Q: What does revPBE give for calcium tantalum gallium silicate (Ca3Ga3TaSi2O14) (P321)?
A: The unit cell volume (23 atoms) is 301.1 Å³.